CuNiSb in F-43m was studied in PBEsol, where its volume of the unit cell equals 189.9 Å³, its number of atoms in the cell equals 12 and its volume per atom equals 15.82 Å³.
CGaNb2 MAX phase was studied in revTPSS, where its volume of the unit cell equals 115.0 Å³, its number of atoms in the cell equals 8 and its volume per atom equals 14.38 Å³.
Ga2S2Se in I4_1md was studied in PBEsol, where its unit cell volume (Z = 4) equals 486.5 Å³.
BiFeSbSc3Ti3 in P-6 was studied in PBEsol, where its volume of the unit cell (Z = 1) equals 176.9 Å³ and its volume per atom equals 19.65 Å³.
Within MACE-MPA-0 (machine-learned potential), HfLa2O7Ti in Imma is found to have a unit-cell volume (44 atoms) of 603.0 Å³.
CsI in Fm-3m was studied in r2SCAN, where its volume of the conventional unit cell (Z = 4) equals 474.2 Å³.
Au2SnTe3 in Cmc2_1 was studied in r2SCAN+rVV10 (remark: doubtful: the cells may differ in a second way, such as a distortion that only some of them made, so their differences needn't come from the stated change), where its volume of the unit cell (24 atoms) equals 768.1 Å³ and its volume per atom equals 32.00 Å³.
Within r2SCAN, Ag4RuY5 in P4/mmm is found to have a unit cell volume of 229.1 Å³ and a number of atoms in the cell of 10.
Within PET-OMAD-S (machine-learned potential), BaPtTe in P63/mmc is found to have a unit cell volume of 169.2 Å³ and a number of atoms in the cell of 6.
MnSiTe3 in P-31c was studied in r2SCAN, where its unit cell volume (Z = 4) equals 573.8 Å³.
Within PBEsol, AuHg in P6_3/mmc is found to have a unit-cell volume of 89.07 Å³, a number of formula units Z of 2 and a volume per atom of 22.27 Å³.
Within r2SCAN, Ag8In3 in P2_1/m is found to have a volume of the conventional unit cell (22 atoms) of 407.2 Å³.
CrCo2 in Immm was studied in PBEsol, where its unit-cell volume (Z = 2) equals 61.91 Å³ and its volume per atom equals 10.32 Å³.
Zr2Si2TeS in P4mm was studied in r2SCAN, where its volume of the unit cell equals 119.4 Å³ and its number of formula units Z equals 1.
AlGa2Pt2 in P-4c2 was studied in r2SCAN+rVV10, where its unit-cell volume equals 319.4 Å³ and its number of formula units Z equals 4.
orthorhombic perovskite NdO3Sc was studied in B3LYP, where its cell volume equals 265.4 Å³ and its number of atoms in the cell equals 20.